First-principles data

With PBEsol, we obtain for V6GaFe (space group Pm-3, No. 200) an E_f of -0.22 eV atom⁻¹.

Calculations on PbSnTeO6 (space group P-31c) with r2SCAN yield a valence-band separation Ev1 − Ev2 of 1.01 eV.

Calculations on Pd2PbBi (space group Cm, No. 8) with r2SCAN yield an electronic DOS at the Fermi energy of 0.34 per eV per atom.

With r²SCAN+D3(BJ), we obtain for LiRuF6 (space group P312) (+3% biaxial strain in the (11-20) plane) a volume per atom of 12.1 A^3/atom.